Formula & Symmetry & System & Theory & Remark & ε$_s$ & experiment \\
\hline
Rh$_2$CaO$_4$ & #62 & - & r²SCAN & - & 12.8 & - \\
CdBeSe2 & Cm & - & r²SCAN & - & 9.5 & - \\
lanthanum ditelluride & #12 & uniaxially strained by +0.75% along [100] & r²SCAN & doubtful & 22.8 & - \\
indium sesquitelluride & #9 & - & r2SCAN and r2SCAN+rVV10 & - & 13.0 & In2Te3 (F-43m): static permittivity = 16 (298 K) \\